[r2SCAN] intermetallic CaRhAuGa2 (space group P4/nmm): real part of the dielectric function at 633 nm = -9.7, optical dielectric constant (imaginary part, 633 nm) = 15
[r2SCAN] intermetallic VRu2Zn (space group Cmcm): real part of the dielectric function at 633 nm = 8.9, optical dielectric constant (imaginary part, 633 nm) = 47
[r2SCAN] intermetallic NbAuGa2 (space group P4/mmm): real part of the dielectric function at 633 nm = 8.4, optical dielectric constant (imaginary part, 633 nm) = 17
[r2SCAN] intermetallic Sc4PdGa2Al (space group R-3m): real part of the dielectric function at 633 nm = 1.7, optical dielectric constant (imaginary part, 633 nm) = 18
[r2SCAN] gadolinium palladium silicide Gd2Pd6Si (space group R-3m): real part of the dielectric function at 633 nm = 3.6, optical dielectric constant (imaginary part, 633 nm) = 21
[r2SCAN] intermetallic Mg2Ag8Au (space group C2/m): real part of the dielectric function at 633 nm = -18, optical dielectric constant (imaginary part, 633 nm) = 3.5
[r2SCAN] iridium palladium silicide IrPdSi (space group Pnma): real part of the dielectric function at 633 nm = 1.4, optical dielectric constant (imaginary part, 633 nm) = 20
[r2SCAN] intermetallic CoIrSn4 (space group P4/mmm): real part of the dielectric function at 633 nm = 3.2, optical dielectric constant (imaginary part, 633 nm) = 18
[r2SCAN] intermetallic Fe2Rh3Al (space group Cmmm): real part of the dielectric function at 633 nm = 6.1, optical dielectric constant (imaginary part, 633 nm) = 26
[r2SCAN] lanthanum gold tin silicide La2Au2SnSi (space group P3m1): real part of the dielectric function at 633 nm = 1.5, optical dielectric constant (imaginary part, 633 nm) = 16
[r2SCAN] zirconium rhodium silicide Zr3Rh4Si4 (space group Immm): real part of the dielectric function at 633 nm = 5.4, optical dielectric constant (imaginary part, 633 nm) = 22
[r2SCAN] ScMg2CBi (space group P4/mmm): real part of the dielectric function at 633 nm = 14, optical dielectric constant (imaginary part, 633 nm) = 22
[r2SCAN] intermetallic MgAgIn (space group P-62m): real part of the dielectric function at 633 nm = -19, optical dielectric constant (imaginary part, 633 nm) = 28
[r2SCAN] Hf2As2TeS (space group Imm2): real part of the dielectric function at 633 nm = 5.1, optical dielectric constant (imaginary part, 633 nm) = 13
[r2SCAN] intermetallic MnPtCuZn (space group F-43m): real part of the dielectric function at 633 nm = -4.0, optical dielectric constant (imaginary part, 633 nm) = 18
[r2SCAN] intermetallic Ba2Au15Sn2 (space group R-3m): real part of the dielectric function at 633 nm = -8.6, optical dielectric constant (imaginary part, 633 nm) = 13
[r2SCAN] intermetallic Zr6RhZn (space group R-3): real part of the dielectric function at 633 nm = -11, optical dielectric constant (imaginary part, 633 nm) = 29
[r2SCAN] intermetallic Hf2Rh3Pt3 (space group Pmmm): real part of the dielectric function at 633 nm = 9.4, optical dielectric constant (imaginary part, 633 nm) = 19
[r2SCAN] TiAuB (space group Cmcm): real part of the dielectric function at 633 nm = 3.8, optical dielectric constant (imaginary part, 633 nm) = 21
[r2SCAN] intermetallic La6RhIr (space group P-31c): real part of the dielectric function at 633 nm = -5.7, optical dielectric constant (imaginary part, 633 nm) = 16
[r2SCAN] intermetallic Ba2Au4Zn3In (space group P-4m2): real part of the dielectric function at 633 nm = -9.4, optical dielectric constant (imaginary part, 633 nm) = 18
[r2SCAN] intermetallic CaAgGa (space group Pnma): real part of the dielectric function at 633 nm = -4.6, optical dielectric constant (imaginary part, 633 nm) = 19
[r2SCAN] CaIrInSn (space group Amm2): real part of the dielectric function at 633 nm = -0.04, optical dielectric constant (imaginary part, 633 nm) = 14
[r2SCAN] intermetallic ScZr2Ru (space group P4mm): real part of the dielectric function at 633 nm = -1.8, optical dielectric constant (imaginary part, 633 nm) = 18
[r2SCAN] intermetallic ZnIn8Bi2 (space group Immm): real part of the dielectric function at 633 nm = -33, optical dielectric constant (imaginary part, 633 nm) = 24
[r2SCAN] La2RuZn6 (space group C2/m): real part of the dielectric function at 633 nm = -3.0, optical dielectric constant (imaginary part, 633 nm) = 21
[r2SCAN] La2Rh4Zn3 (space group Cmce): real part of the dielectric function at 633 nm = 1.1, optical dielectric constant (imaginary part, 633 nm) = 23
[r2SCAN] intermetallic Zr2RhZn (space group P4/mmm): real part of the dielectric function at 633 nm = -6.1, optical dielectric constant (imaginary part, 633 nm) = 21
[r2SCAN] YIn2F4 (space group I4/mmm): real part of the dielectric function at 633 nm = -5.4, optical dielectric constant (imaginary part, 633 nm) = 1.5
[r2SCAN] calcium yttrium magnesium selenide Ca2YMgSe4 (space group P2/m): real part of the dielectric function at 633 nm = 2.9, optical dielectric constant (imaginary part, 633 nm) = 0.85
[r2SCAN] dysprosium platinum germanide DyPtGe (space group Pnma): real part of the dielectric function at 633 nm = 2.9, optical dielectric constant (imaginary part, 633 nm) = 14
[r2SCAN] intermetallic Sc3Pd (space group Immm): real part of the dielectric function at 633 nm = -3.4, optical dielectric constant (imaginary part, 633 nm) = 15